Computed values

Formula; Symmetry; Method; Remark; Bulk modulus divided by modulus of rigidity; Longitudinal wave velocity [km s⁻¹]; Shear sound velocity [km s⁻¹]; Mean sound velocity vm [km s⁻¹]; Debye temperature [K]; Amorphous limit of the lattice thermal conductivity [W/m·K]
IrWTa2; P4/mmm, no. 123; r2SCAN; metallic, and in good metals electrons carry most of the heat; 2.48; 4.78; 2.45; 2.74; 321; 0.83
In2TiZr; P4/mmm, no. 123; r2SCAN; metallic, and in good metals electrons carry most of the heat; 1.63; 4.86; 2.83; 3.13; 340; 0.78
BiNaKCs; P-3m1, no. 164; r2SCAN+rVV10; -; 1.53; 2.49; 1.47; 1.63; 139; 0.25